PBEsol run on Ga3Al2AsSb4 (Imm2) finished: cell volume = 550.2 Å³, number of formula units Z = 2, volume per atom = 27.51 Å³
r2SCAN run on TaMoCo₂ (P2₁/m) finished: volume of the unit cell = 106.6 Å³, number of formula units Z = 2
HSE06 run on LiLuPdGe (F-43m) finished: unit cell volume = 265.3 Å³, number of atoms in the cell = 16
PET-MAD-S 1.6 (machine-learned potential) run on SrLaIr₂P₂ (P3̄m1) finished: unit cell volume = 129.1 Å³, number of atoms in the cell = 6